Computed values

r2SCAN run on KMn₄AsS₃ (space group Cmcm) finished: cell volume = 918.7 Å³, number of formula units Z = 4, volume per atom = 25.52 Å³
r2SCAN+D3(BJ) run on NaN₃ (space group I4/mcm) finished: cell volume = 194.2 Å³, number of formula units Z = 4
r2SCAN run on Ba₅BiPO₂ (space group Cm) finished: cell volume = 586.1 Å³, number of formula units Z = 2, volume per atom = 32.56 Å³
r2SCAN+U run on Li₂CrF₄ (space group C2/m) finished: cell volume (14 atoms) = 156.2 Å³, volume per atom = 11.16 Å³
PBE run on Sc3InGa2N6 (space group C2) finished: cell volume = 270.6 Å³, number of formula units Z = 2
MACE-MPA-0+D3(BJ) (machine-learned potential) run on As₂Se₂IBr (space group Pm) finished: cell volume = 171.0 Å³, number of atoms in the cell = 6
rev-vdW-DF2 run on Si₃Te₄ (space group R3̄m) finished: cell volume (hexagonal axes, Z = 3) = 541.6 Å³
r2SCAN run on Hf3Pt2B4 (space group Immm) finished: cell volume (Z = 2) = 221.9 Å³, volume per atom = 12.33 Å³
MACE-MPA-0 (machine-learned potential) run on MoRu2Ni (space group P4/mmm) finished: cell volume = 53.97 Å³, number of formula units Z = 1, volume per atom = 13.49 Å³
r2SCAN run on Na3In2CoO6 (space group C2/m) finished: cell volume = 273.3 Å³, number of formula units Z = 2, volume per atom = 11.39 Å³
PET-OMAD-S+D3(BJ) (machine-learned potential) run on Al₂AsP (space group P4̄m2) finished: cell volume = 84.25 Å³, number of formula units Z = 1
PBEsol run on CaYAu₂Ga₄ (space group Amm2) finished: cell volume = 300.4 Å³, number of formula units Z = 2
r2SCAN+U run on Lu₂NiO₄ (space group P2₁/c) finished: cell volume = 345.2 Å³, number of formula units Z = 4
r2SCAN run on Cr7N (space group I4/mmm) finished: cell volume (16 atoms) = 193.1 Å³
r2SCAN+SOC run on SrLaRu2Ge2 (space group P4mm) finished: cell volume = 136.4 Å³, number of atoms in the cell = 6, volume per atom = 22.74 Å³
r2SCAN+rVV10 run on ScGeSe₃ (space group Cmc2₁) finished: cell volume (20 atoms) = 478.7 Å³
PBE run on PbHfS3 (space group Pnma) finished: cell volume (20 atoms) = 496.8 Å³
PBE run on PbSnSeTe (space group R3m) finished: cell volume (hexagonal axes, Z = 3) = 378.8 Å³
PBEsol+SOC run on MgTiSe₃ (space group R3̄) finished: cell volume (hexagonal axes, Z = 6) = 649.5 Å³
r2SCAN+rVV10 run on FrAuCl₃ (space group I4/mmm) finished: cell volume = 594.4 Å³, number of atoms in the cell = 20, volume per atom = 29.72 Å³
PET-OMAD-S (machine-learned potential) run on Hf₂TiMoC₄ (space group C2/m) finished: cell volume (16 atoms) = 176.6 Å³
PBEsol run on Zr₂Ag (space group I4/mmm) finished: cell volume (6 atoms) = 123.3 Å³, volume per atom = 20.55 Å³
r2SCAN run on ScNi2Si3 (space group I4/mmm) finished: cell volume = 336.7 Å³, number of formula units Z = 4, volume per atom = 14.03 Å³
PBEsol run on Mo finished: cell volume (2 atoms) = 30.71 Å³
PBEsol run on half-Heusler LiCdP finished: cell volume (Z = 4) = 220.8 Å³, volume per atom = 18.40 Å³
r2SCAN run on Mg₆IrGe₂H₆ (space group P3̄m1) finished: cell volume (15 atoms) = 202.9 Å³, volume per atom = 13.53 Å³
r2SCAN run on HfNb3CN3 (space group Amm2) finished: cell volume = 178.7 Å³, number of atoms in the cell = 16, volume per atom = 11.17 Å³
MACE-MPA-0 (machine-learned potential) run on BiScO3 (space group Pm-3m) finished: cell volume (Z = 1) = 68.24 Å³
PBEsol run on W4Mo3 (space group R-3m) finished: cell volume (hexagonal axes, 21 atoms) = 326.2 Å³
LDA run on Ni₅Be₄Si₂ (space group Immm) finished: cell volume (Z = 2) = 209.0 Å³, volume per atom = 9.500 Å³
MS2 run on PtAg (space group P6̄m2) finished: cell volume (Z = 1) = 31.28 Å³
PBE run on MgCdTe2 (space group I-42d) finished: cell volume = 565.2 Å³, number of formula units Z = 4